Calculated properties

* Zr₃Ni₃As₄ (No. 220): DFT-r2SCAN bulk modulus B 150 GPa
* MnRe₃Ga₄Si₄ (No. 107): DFT-PBEsol formation energy from the elements -0.4 eV/atom
* Sr2HfO4 (Pbca): DFT-r2SCAN density 6.51 g/cm^3, formation energy with respect to competing phases 13 meV per atom, cohesive energy 6.49 eV/atom
* crystalline Ta3ZrN4 on amorphous ZrO2: DFT-r2SCAN (remark: a learned potential made the glass; this method failed its lab check) effective metal work function 4.242 eV
* ordered InAs₀.₂₅P₀.₇₅ (No. 215), n-type carriers: PBEsol on HSE06 bands carrier drift mobility (300 K) 7400 cm²/Vs, density-of-states-weighted mobility at 300 K 150 cm²/Vs, diffusivity D (T = 300 K) 190 cm²/s, carrier momentum relaxation time τm at T = 300 K 330 fs, percent of resistivity from LA and TA phonons (rounded to the nearest 5%) 0.00, conductivity mass (300 K) 0.079 mₑ
* Ba₂Ag₃SnSb₄ (No. 115): r2SCAN+rVV10 imaginary dielectric function ε2 (interband only) at 0.5 eV 13, imaginary dielectric function ε2 (interband only) at 0.75 eV 8.1, imaginary dielectric function ε2 (interband only) at 1 eV 12, imaginary dielectric function ε2 (interband only) at 1.25 eV 10, imaginary dielectric function ε2 (interband only) at 1.5 eV 11, imaginary dielectric function ε2 (interband only) at 2 eV 16
* Ruddlesden–Popper Cs₂SnI₂Cl₂: r2SCAN+rVV10 unsigned quadrupole coupling constant (QCC) of Cl 19.8 MHz, highest Cl NQR frequency 9.96 MHz
* BaYAgTe3 (Cmcm), Sb substituting for Te (3-fold site), 1 in 18: DFT (LDA) (remark: doubtful: it includes the strain energy of another functional's geometry) ΔE_sub 1.6 eV
* AgScS2 (R-3m): DFT-r2SCAN effective mass of conduction electrons within the a–b plane 0.96 mₑ, me* along c 0.27 mₑ
* CsCoHP₃O₁₀ (No. 5): r2SCAN+U occupation n_5p per Cs atom 6.0, occupied Cs 5p band center relative to the valence band maximum -5.52 eV, occupation n_3d per Co atom 6.7, occupied Co 3d band center relative to the valence band maximum -4.77 eV, occupation n_1s per H atom 0.4, occupied H 1s band center relative to the valence band maximum -7.37 eV
* Ag₂HgSnTe₃S (No. 8): r2SCAN+rVV10 magnetization M 0.0 Bohr magnetons per atom
* Ba₃TiS₅(001) grown on SiC(100) (F4̄3m): r2SCAN+rVV10 d_min (film–substrate) 2.06 Å